{"formula": "8H-carborundum", "case": "Fe_Si", "xc": "r2SCAN, against HSE06's band edges", "defect's donor level, below the conduction-band bottom [eV]": 1.71, "defect's acceptor level, above the valence-band top [eV]": 1.50, "defect's deepest level, from the nearer band edge [eV]": 1.15}
{"formula": "palladium tin germanide (Pd3Sn2Ge)", "sg": "P2_1/m", "xc": "r2SCAN", "calculated band gap [eV]": 0.00}
{"formula": "trisilver phosphate (Ag3PO4)", "sg": "P-43n", "xc": "HSE06+SOC", "undoped carriers of each sign (900 K) [per cm³]": 2.3e+15}
{"formula": "HfZrFe4", "sg": "F-43m", "xc": "HSE06", "calculated band gap [eV]": 0.00}
{"formula": "TbCr6Ge6", "sg": "Amm2", "xc": "r2SCAN", "electrons per atom (filled shells, Ge 4p)": 2.9, "band centre from the Fermi level (filled shells, Ge 4p) [eV]": -3.52}
{"formula": "In", "sg": "I4/mmm", "xc": "vdW-DF-C09", "density of states within about 0.4 eV of the Fermi level [states/eV per atom]": 0.408}
{"formula": "mercury zinc sulfide (Hg2ZnS3)", "sg": "Cmc2_1", "case": "Li_Hg, in the growth that favours it most", "xc": "r2SCAN with HSE06 band edges", "formation energy with Fermi level in mid gap [eV]": 0.24}
{"formula": "HoAl3C3", "sg": "P63/mmc", "xc": "r2SCAN", "electron effective mass [electron masses]": 0.31}
{"formula": "TaNb2Mn", "sg": "P4/mmm", "xc": "r2SCAN", "absorption of a small sphere in water (400 to 700 nm) [μm²/μm³]": 13, "absorption of a small sphere in water (700 to 1350 nm) [μm²/μm³]": 3.6}
{"formula": "In3BP2As2", "sg": "Amm2", "xc": "HSE06", "lowest optical phonon at the zone centre (negative if imaginary) [cm⁻¹]": 34.10}
{"formula": "intermetallic MgTi3Pt4", "sg": "R-3m", "xc": "LDA", "density of states within about 0.2 eV of the Fermi level [states/eV per atom]": 0.878}
{"formula": "intermetallic Zr5In3", "sg": "Fmmm", "xc": "r2SCAN", "magnetic moment [μB per atom]": 0.00}
{"formula": "niobium(IV) oxide (NbO2)", "sg": "P2_1/c", "xc": "r2SCAN+SOC", "remark": "The undoped crystal's own electrons and holes change the coefficient by 10 μV/K or more up to 10¹⁹ per cm³ at 600 K and up to 10²⁰ at 900 K, and the second set's often at heavier doping and lower temperature too. Those values, of which some even have their sign reversed, hang on the gap, and on giving electrons and holes the same relaxation time. r2SCAN usually makes a gap too narrow. HSE06 gives these bands a gap of 1.16 eV", "undoped conductivity over relaxation time (300 K) [×10¹⁸ per Ω m s]": 0.0014, "undoped conductivity over relaxation time (600 K) [×10¹⁸ per Ω m s]": 0.22, "undoped conductivity over relaxation time (900 K) [×10¹⁸ per Ω m s]": 1.5}
{"formula": "ordered Hf0.5Zr0.5CoNiZn", "sg": "P-4m2", "xc": "PBEsol+DMFT", "largest lasting moment of a d shell in the paramagnet [μB]": 0.317, "largest instantaneous moment of a d shell [μB]": 1.416, "mass enhancement of the quasiparticles": 1.396}
{"formula": "CaYSn2", "sg": "P4/mmm", "xc": "BLYP", "density of states within about 0.4 eV of the Fermi level [states/eV per atom]": 0.614, "shear modulus (Hill average) [GPa]": 14.98, "Young's modulus (Hill average) [GPa]": 40.21, "elastic constant C11 [GPa]": 63.60, "elastic constant C12 [GPa]": 26.66, "elastic constant C13 [GPa]": 30.23}
{"formula": "magnesium silver indium sulfide (Mg2AgInS4)", "sg": "I-42m", "case": "Bi_S, 12.5% Bi", "xc": "PBEsol", "remark": "doubtful", "net spin moment of the cell [μB]": 0.244, "largest spin moment on one atom [μB]": 0.068}
{"formula": "barium gold antimonide (BaAu4Sb4)", "sg": "P4_2/n", "xc": "r2SCAN+rVV10", "formation energy [eV per atom]": -0.28}
{"formula": "calcium uranium phosphide (Ca3UP4)", "sg": "P2/c", "xc": "r2SCAN", "mean Bader basin volume (Ca) [Å³]": 13.9, "mean Bader basin volume (U) [Å³]": 19.3, "mean Bader basin volume (P) [Å³]": 32.5}
{"formula": "Y2ErAuZn2", "sg": "P-3m1", "xc": "HSE12", "remark": "doubtful", "volume [Å³ per atom]": 22.9}
{"formula": "Mg3Ag5", "sg": "P4/mmm", "xc": "r2SCAN", "plasma frequency [eV]": 7.50, "rms Fermi velocity [×10⁵ m/s]": 11.8, "resistivity times mean free path [×10⁻¹⁶ Ω m²]": 10.6, "lowest plasma frequency [eV]": 6.96, "highest plasma frequency [eV]": 7.76, "resistivity times mean free path along best axis [×10⁻¹⁶ Ω m²]": 9.96}
{"formula": "Li2WO4", "sg": "R-3", "xc": "r2SCAN", "formation energy [eV per atom]": -2.42, "expt.": "formation enthalpy = -1604 kJ/mol (trigonal)"}
{"formula": "Sc7Pt2Se2", "sg": "Imm2", "xc": "r2SCAN", "mean Bader charge (Sc) [e]": 1.38, "mean Bader charge (Pt) [e]": -3.17, "mean Bader charge (Se) [e]": -1.67}
{"formula": "intermetallic Ta2NbIr", "sg": "Ama2", "case": "193Ir Mössbauer effect", "xc": "r2SCAN", "isomer shift against Ir metal (Ir) [mm/s]": 1.47}
{"formula": "ordered Mg0.5Zn0.5Te0.5Se0.5", "sg": "R3m", "case": "p-type carriers", "xc": "r2SCAN+SOC", "highest power factor over relaxation time (300 K) [×10¹⁰ W/(m K² s)]": 5.4, "highest power factor over relaxation time (600 K) [×10¹⁰ W/(m K² s)]": 12, "highest power factor over relaxation time (900 K) [×10¹⁰ W/(m K² s)]": 18}